Calculated properties

At the r2SCAN meta-GGA level, the amorphous HfO2–largely disordered Ta3La interface, with 7 O/nm² at the interface (remark: a learned potential made the glass) shows a vacuum work function of the separated metal slab of 3.252 eV. At the r2SCAN meta-GGA level, the amorphous HfO2–crystalline Ti3Cd interface, with 4.5 O/nm² at the interface (remark: a learned potential made the glass) shows a vacuum work function of the separated metal slab of 4.061 eV and a rigid work of separation of 3.786 J m⁻².